Computed values

Within DFT-r2SCAN, tetragonal Mg5Rh4Pd in #123 is found to have a reflectance at 450 nm of 53 %, a reflectance at 550 nm of 59 %, a reflectance at 633 nm of 62 % and a reflectance at 650 nm of 61 %.

tetragonal MnCdZn2 in #139 was studied in DFT-HSE06, where its net magnetic moment μ equals 0.00 μB per atom.

Within DFT-r2SCAN, orthorhombic In3Ga4Sn in #59 is found to have a bandwidth of hyperbolic dispersion of 0.00 eV and an average imaginary part of the interband relative permittivity (800–2500 nm) of 103.

tetragonal SrCuAuGe2 in #119 was studied in DFT-r2SCAN, where its formation energy from the elements equals -0.45 eV per atom.

tetragonal Na3Ag2Br5 in #139 was studied in r²SCAN+rVV10, where its EFG tensor eigenvalue V_zz for Ag equals -0.52 ×10²¹ V/m² and its η of the EFG at Ag equals 0.00.

monoclinic Nb2MoSe2S4 in #8 was studied in DFT-HSE06, where its theoretical energy band gap equals 0.00 eV.

tetragonal Mn2Fe3 in #123 was studied in DFT-r2SCAN, where its reflectance at 450 nm equals 59 %, its reflectance at 550 nm equals 62 %, its reflectance at 633 nm equals 61 % and its reflectance at 650 nm equals 61 %.

orthorhombic HfGe in #62 was studied in DFT-r2SCAN, where its reflectance at 450 nm equals 45 %, its reflectance at 550 nm equals 49 %, its reflectance at 633 nm equals 51 % and its reflectance at 650 nm equals 52 %.

Within DFT-r2SCAN, CsTe2O6 in R-3m is found to have a stiffness matrix element C11 of 229 GPa, a stiffness matrix element C12 of 63.5 GPa, a stiffness matrix element C13 of 63.9 GPa, a stiffness matrix element C33 of 204 GPa, a stiffness matrix element C44 of 67.7 GPa and a stiffness matrix element C14 of 8.5 GPa.

monoclinic gallium dichloride in #8 was studied in mTASK, where its hole effective mass (harmonic mean over directions) equals 0.882 m0.

Experimentally, CaMgSi2O6 (C2/c) has a density of 3.3 g/cm³ (diopside, approximate value). monoclinic calcium magnesium metasilicate in #15 was studied in DFT-r2SCAN, where its energy above the ground-state hull equals 80 meV/atom, its energy of cohesion equals 6.13 eV per atom and its crystallographic density D_x equals 2.88 g/cc.

Within PBEsol+DMFT at 600 K with a fixed double counting, paramagnetic, orthorhombic Ta2Mn3Fe in #63 is found to have a band gap of the paramagnetic state from DMFT of 0.0 eV, a DMFT mass enhancement of 1.75, a Sommerfeld constant per formula unit calculated within DMFT of 49.2 mJ/(mol K²), a max. local √⟨m_z²⟩ (DMFT) of 2.20 Bohr magnetons and a largest long-time local moment (z component, paramagnetic DMFT) of 0.83 Bohr magnetons.

Experimentally, AlP (F-43m) has a formation enthalpy of -39.8 kcal/mol (298 K). Within RPA, zinc-blende AlP in F-43m (on the r2SCAN structure) is found to have a formation energy from the elements of -0.82 eV per atom.

Within r²SCAN+rVV10+SOC, AlSiTe3 in P-31m is found to have a formation energy from the elements of -0.32 eV per atom.

Within DFT-PBEsol, the (1 0 1) surface plane of paratellurite (tellurium dioxide) (t_film = 12.2 Å) is found to have a surface energy of 0.35 J m-2.

TiV3Te8 in R-3m was studied in r²SCAN+rVV10, where its net magnetic moment μ equals 0.35 μB per atom.